compound & symmetry & functional & result \\
\hline
B1 CaPo & - & r2SCAN & magnetic moment per atom 0.00 μ_B/atom \\
SrCa₂In₂As₄ & No. 12 & PET-OMat-S (machine-learned potential) & lowest optical-branch frequency at the BZ center (negative for an imaginary mode) 57.52 cm^-1 \\